Computed values

[DFT-r2SCAN] Li5Tm3Mg2N6 [C2/m] (remark: 4f moments left out): magnetic moment = 0.00 μB per formula unit
[DFT-r2SCAN] Lu3InCr6O24 [C2, no. 5]: magnetic moment = 0.00 μB per formula unit
[r2SCAN+rVV10] LuNbO3 [Pbcm, no. 57]: total spin moment = 0.00 μB per formula unit
[DFT-r2SCAN] Sc2N [R-3m]: total magnetic moment per formula unit = 0.11 μB